Simulation summary

We ran vdW-DF-cx on monoclinic W2LuKO8 and found that its volume of the conventional unit cell is 613.9 Å³, its number of atoms in the cell is 48 and its volume per atom is 12.79 Å³. When PtCu5Al2 (R-3m) is calculated with EAM (force field), the volume of the conventional unit cell (hexagonal axes) is 309.5 Å³ and the number of formula units Z is 3. We ran MACE-MPA-0 (machine-learned potential) on Ni5Rh3 (I-4m2) and found that its volume of the conventional unit cell is 197.3 Å³ and its number of formula units Z is 2. We ran PET-OMat-S (machine-learned potential) on Ni4ZrTi2Si4 (Immm) and found that its volume of the conventional unit cell (22 atoms) is 294.5 Å³. When PbCaTe2 (P4/mmm) is calculated with vdW-DF-cx, the volume of the conventional unit cell is 132.8 Å³ and the number of formula units Z is 1. When Sn2Si3C5 (R3m) is calculated with optB88-vdW, the volume of the conventional unit cell (hexagonal axes) is 417.9 Å³ and the number of formula units Z is 3. We ran r2SCAN meta-GGA on ScAg2LuO4 (P-3m1) and found that its volume of the conventional unit cell (Z = 1) is 117.5 Å³. We ran GGA-PBEsol on Pd7Te (Fm-3m) and found that its volume of the conventional unit cell is 489.0 Å³ and its number of formula units Z is 4. We ran GGA-PBEsol on Rb6Te2SeS (P3) and found that its volume of the conventional unit cell is 398.5 Å³ and its number of formula units Z is 1. When ZrHfCS (P6_3mc) is calculated with PET-MAD-S 1.6 (machine-learned potential), the volume of the conventional unit cell is 121.7 Å³ and the number of atoms in the cell is 8. When AlCu4Pt2 (C2/m) is calculated with EAM (force field) (remark: doubtful: it relaxed to a cell whose proportions differ from the given one's by over 8%), the volume of the conventional unit cell is 179.7 Å³ and the number of atoms in the cell is 14. We ran SCAN on Rh2Nb (Fd-3m) and found that its volume of the conventional unit cell (24 atoms) is 365.5 Å³ and its volume per atom is 15.23 Å³.